Simulation summary

compound & symmetry & theory & reflection dip wavelength λ$_{dip}$ [nm] & dip reflectance [%] \\
\hline
Sr2CuIn3 & Cm & DFT-r2SCAN & 400 & 51 \\
La2Pd3PtGe4 & P-4m2 & DFT-r2SCAN & 410 & 32 \\